DFT results

With r2SCAN, we obtain for Sc₃P₂S (P-3m1) a lowest principal value of ρ_e-ph at room temperature from the r2SCAN functional of 13.40 μΩ-cm, a maximum-to-minimum directional resistivity ratio from the r²SCAN functional of 1.59, a phonon-limited resistivity at 77 K from the Ziman formula (r2SCAN) of 1.24 μΩ-cm, a phonon-limited temperature coefficient of resistivity α (r2SCAN, 300 K) of 0.407 % per K, a r2SCAN Drude scattering time τ at room temperature of 19.3 fs and an intraband plasma energy at the r2SCAN level of 4.07 eV.